Calculated properties

MgCd3S4 (space group No. 115) | DFT-HSE06 | calculated direct band gap 2.601 eV